DFT results

[PBEsol] AlLiRb2H6 (space group P-3m1, trigonal): mean electron mass = 0.44 m_e